Simulation summary

Calculations on NaCaSiO4H (space group P2_1) with Boltzmann equation in the hybrid HSE06 yield a share of the lattice thermal conductivity that is tunnelling between modes at 300 K by the Boltzmann equation in HSE06 of 17.24 %, a ratio of the best direction's lattice thermal conductivity to the worst's at 300 K by the Boltzmann equation in HSE06 of 1.53, a lattice thermal conductivity in its worst direction at 300 K by the Boltzmann equation in HSE06 of 2.50 W/(m K), a mean width of the phonons, as a share of their frequency, in HSE06 at 300 K of 4.0 % and a mean lattice thermal conductivity in HSE06 at 300 K of 3.06 W/(m K).
Calculations on Ho on Cd's site in CdZnTe2 (space group R3m) with r2SCAN+rVV10 with HSE06 band edges (remark: 4f levels left out) yield a transition level below conduction band (+1/0) of 0.02 eV.
Calculations on NiAs-type SnAu with DFT (r2SCAN) yield a root mean square Fermi speed of 1.23 ×10⁶ m/s, a coupling weighted logarithmic mean phonon energy of 6.7 meV, a coupling weighted root mean square phonon energy of 8.8 meV, a lambda times mean square phonon energy of 42 meV², a phonon energy below which half of lambda lies of 5.6 meV and a highest phonon energy of 21 meV.
Calculations on V2FeO4 (space group I4_1/a) with r2SCAN+U yield an energy of formation of -2.25 eV per atom.
Calculations on Cr3VZr4Ge4 (space group C2/m) with r2SCAN+rVV10 (remark: doubtful: the run may have ended in a false, metastable or unconverged electronic or spin state) yield a spin polarisation near the Fermi level of 20.03 % and a largest spin moment on one atom of 3.331 μB.
Calculations on Pb4As2S6ICl (space group Pmn21) with r2SCAN+rVV10 yield a mean Bader basin volume (Pb) of 24.7 Å³, a mean Bader basin volume (As) of 19.2 Å³, a mean Bader basin volume (S) of 26.0 Å³, a mean Bader basin volume (I) of 40.2 Å³ and a mean Bader basin volume (Cl) of 30.5 Å³.
Calculations on GaTaZrC (space group P-3m1) with rev-vdW-DF2 (remark: doubtful: it includes the strain energy of another functional's geometry) yield an energy of formation of -0.67 eV per atom.
Calculations on PtNiCo14 (space group Amm2) with DFT (r2SCAN) yield a nearest neighbours (Co–Co) of 2.44 Å and a nearest neighbours (Ni–Pt) of 2.49 Å.
Calculations on Fe5O4F8 (space group Cmmm) with r2SCAN+U shifted to the HSE06 gap yield a calculated onset above band gap of 0.42 eV, an onset of direct absorption at 10 per μm of 2.57 eV, a direct absorption at 589 nm of 0.00 per μm and an efficiency of an ideal solar cell 0.5 μm thick by direct absorption of 9.1 %.
With r2SCAN with HSE06 band edges, we obtain for a C dopant on an O site in 2H delafossite cuprous aluminate a transition level above valence band (0/-1) of 1.88 eV, a transition level below conduction band (0/-1) of 1.62 eV, a transition level above valence band (-1/-2) of 2.64 eV and a transition level below conduction band (-1/-2) of 0.86 eV.
With DFT-PBEsol, we obtain for CsCl-type RhY a resistivity at 300 K of 7.1 μΩ cm.
With r2SCAN+rVV10, we obtain for a-Ta0.84Ba0.16O2.26 (remark: a learned potential made the glass; this method failed its lab check; its conductivities tend to be low) a Allen-Feldman thermal conductivity (600 K) of 0.682 W/(m K).
With DFT (r2SCAN), we obtain for AgCoY2C (space group P4/mmm) a largest spin moment within a sphere of 1.04 μB.
Calculations on Na2CeSnSe4 (space group P2/m) with hybrid DFT (HSE06) yield a sizes of the largest moments within atomic spheres (Ce) of 1.00 μB.
With r2SCAN+rVV10, we obtain for SnAuAgBaSe4 (space group C2) an energy of formation of -0.83 eV per atom.
Calculations on BiSr3N (space group P6_3/mmc) (at T = 300 K) with r2SCAN+rVV10 yield a frequency below which heat is carried (50%) of 52 cm-1 and a frequency below which heat is carried (90%) of 156 cm-1.
Calculations on Ti2HfC2As (space group P6_3/mmc) with DFT (r2SCAN) yield a net moment of 0.00 μB per atom.
With DFT-PBEsol, we obtain for La4GeP2 (space group Cmcm) (remark: without LO-TO splitting) a top optical phonon of 277 cm⁻¹.
With r2SCAN with HSE06 band edges, we obtain for a Fe dopant on a Zr site in Zr2N2Se (space group P6_3/mmc) (remark: further charges may be stable) a transition level above valence band (0/-1) of 0.22 eV and a transition level below conduction band (0/-1) of 0.94 eV.
With BEEF-vdW, we obtain for the Ga3ZnY4 (100) surface (space group Imm2) (film thickness 9.9 Å) (remark: doubtful: it includes the strain energy of another functional's geometry) a surface energy of 1.21 J/m².
Calculations on pyrochlore Tc2Sm2O7 with DFT (r2SCAN) yield an electron density of states mass of 4.2 m_e, an effective density of conduction states at 300 K of 2.1e+20 per cm³, a distance to the next conduction band of its spin of 0.00 eV, a hole mass of 4.0 m_e, a hole density of states mass of 3.8 m_e and an effective density of valence states at 300 K of 1.8e+20 per cm³.
Calculations on Y3SbO7 (space group P-1) with DFT (r2SCAN) yield a mean Bader charge (Y) of 2.25 e, a mean Bader charge (Sb) of 3.07 e and a mean Bader charge (O) of -1.40 e.
With HSE06+SOC, we obtain for electrons in Si2Te3S (space group Cm) a highest power factor over relaxation time (300 K) of 3.2 ×10¹⁰ W/(m K² s), a highest power factor over relaxation time (600 K) of 9.0 ×10¹⁰ W/(m K² s) and a highest power factor over relaxation time (900 K) of 17 ×10¹⁰ W/(m K² s).
Calculations on Sn4Ru (space group I4/mmm) with DFT (r2SCAN) yield a resistivity times mean free path along worst axis of 25.9 ×10⁻¹⁶ Ω m².